compound, symmetry, method, result
Li3Mg5Ti14Si2O32, P1, r²SCAN+U, unit cell volume (56 atoms) 604.2 Å³; volume per atom 10.79 Å³
NbZrSi₂, P2₁/m, PET-OMat-S (machine-learned potential), unit-cell volume (Z = 2) 132.7 Å³
Pd3Se2, R32, HSE, cell volume (hexagonal axes) 282.1 Å³; number of formula units Z 3
chalcopyrite MgSiP₂, I4̄2d, GGA-PBEsol, unit cell volume (16 atoms) 331.4 Å³
WP, P6̄m2, MACE-MPA-0 (machine-learned potential), volume of the unit cell 28.77 Å³; number of formula units Z 1
GaScO₃, R3c, SevenNet-l3i5 (machine-learned potential), "volume of the unit cell (hexagonal axes, 30 atoms) 329.9 Å³; volume per atom 11.00 Å³"
Cs₂SeF₂BrCl₃, Fmm2, rMS-RPBEl, unit cell volume 1324 Å³; number of atoms in the cell 36
ZnHgS₂, P3m1, Stillinger-Weber (force field), unit cell volume 89.25 Å³; number of formula units Z 1; volume per atom 22.31 Å³
Cu6TaNbSe8, F-43m, r²SCAN, unit cell volume 1455 Å³; number of formula units Z 4
ZnIn2GeO6, R3, GGA-PBEsol, cell volume V (hexagonal axes) 336.2 Å³; number of atoms in the cell 30
MoHf₁₅C₁₆, R3̄m, r²SCAN, unit cell volume (hexagonal axes) 1184 Å³; number of formula units Z 3
Mo₁₂CoZn₇Cd₄O₄₈, P1, r²SCAN+U, cell volume 1014 Å³; number of formula units Z 1
TaNb3Zn12, P-6m2, SevenNet-l3i5 (machine-learned potential), cell volume 254.9 Å³; number of formula units Z 1; volume per atom 15.93 Å³
Sr2ScO3F, P4/nmm, GGA-PBEsol, unit cell volume (14 atoms) 208.3 Å³
ScPdZn, Cmcm, PET-MAD-S 1.6 (machine-learned potential), unit-cell volume (Z = 4) 204.9 Å³
InIr₃, Pm3̄m, r²SCAN, unit cell volume (Z = 1) 62.15 Å³
Ni₂CoAc, R3̄m, r²SCAN, "unit cell volume (hexagonal axes, Z = 3) 224.2 Å³"
TlSbO₄, Cmmm, SOGGA, unit cell volume (12 atoms) 158.8 Å³; volume per atom 13.24 Å³
RhPtO₄, Cmmm, r²SCAN, volume of the unit cell (Z = 2) 127.7 Å³
Al₅P₃BiSb, R3m, DFT-LDA, "volume of the conventional unit cell (hexagonal axes, 30 atoms) 703.8 Å³"
AlGa₂Pd₂, P3̄m1, r²SCAN, conventional cell volume (Z = 1) 80.10 Å³; volume per atom 16.02 Å³
Zn₃Cs₂N₂S, P6/mmm, AM05, unit cell volume (Z = 1) 230.4 Å³
Pd₂LiSb, Fm3̄m, r²SCAN, volume of the conventional unit cell (16 atoms) 254.3 Å³
PbW₁₂V, P4/nmm, r²SCAN, unit-cell volume 938.6 Å³; number of atoms in the cell 56